First-principles data

r2SCAN run on intermetallic Pt2Ga (Fm-3m) finished: bulk modulus B = 192 GPa
r2SCAN run on potassium tin sulfide (K2SnS3) (P-1) finished: high-frequency dielectric constant ε_∞ (r2SCAN) = 3.59
r2SCAN with HSE06 band edges run on La3Mo4O16F (P-1), Zr-for-La substitution, most favourable growth environment for this defect, position 2i, (x, y, z) = (0.22, 0.72, 0.38) (remark: further charges may be stable) finished: charge-state +1 formation energy (E_F at the VB maximum) = -2.20 eV, charge-state 0 formation energy (E_F at the VB maximum) = 1.59 eV, charge-state -1 formation energy (E_F at the VB maximum) = 7.56 eV
HSE06 run on zinc-blende InP, complex formed by antisite P on the In sublattice and a Se-for-P substitution (remark: at or just beyond a band edge in HSE06) finished: charge-state transition level (+3/+2) referenced to the VBM = -0.02 eV, charge-state transition level (+3/+2) under the CBM = 1.37 eV
r2SCAN+rVV10 run on amorphous Si0.32Te0.63Se0.05 (remark: a learned potential made the glass) finished: vibrational specific heat (harmonic, T = 100 K) = 0.175 kJ/(kg K), vibrational specific heat (harmonic, T = 150 K) = 0.207 kJ/(kg K), vibrational specific heat (harmonic, T = 200 K) = 0.227 kJ/(kg K), vibrational specific heat (harmonic, T = 250 K) = 0.239 kJ/(kg K), vibrational specific heat (harmonic, T = 300 K) = 0.246 kJ/(kg K), vibrational specific heat (harmonic, T = 400 K) = 0.255 kJ/(kg K)
r2SCAN run on Hf3ZrSe3Te5 (P3m1), Cl-for-Te substitution (site 1 of 5), 1/20 substitution finished: electronic density of states near the Fermi level (within about 0.4 eV) = 0.242 states/eV per atom
r2SCAN+rVV10 run on Rb6Au2ICl3 (C2/m) finished: EFG V_zz (I) = -2.69 ×10²¹ V/m², EFG asymmetry parameter η at the I site = 0.65, magnitude of e²qQ/h at the I site = 44.8 MHz, highest nuclear quadrupole resonance frequency of iodine = 12.6 MHz
r2SCAN run on Mo2Ru5SiB2 (P4/mbm) finished: N(E_F) = 0.50 per eV per atom
HSE06 run on iron germanide (Fe5Ge) (P-3m1), (11-20)-oriented surface, 8.0 Å slab (remark: doubtful) finished: workfunction = 4.6 eV
r2SCAN run on Pb2Cd4Se3Te3 (Cm) (remark: doubtful) finished: hole effective mass m_h* harmonically averaged over directions = 0.666 m_0
r2SCAN run on intermetallic La4PtGa12 (Im-3m) finished: mean La Bader volume = 21.7 Å^3, mean Pt Bader volume = 25.7 Å^3, mean Ga Bader volume = 19.8 Å^3
r2SCAN run on RbPdF3 (Pm-3m) finished: constant-volume specific heat (Cv, 298 K) = 0.457 kJ/(kg K)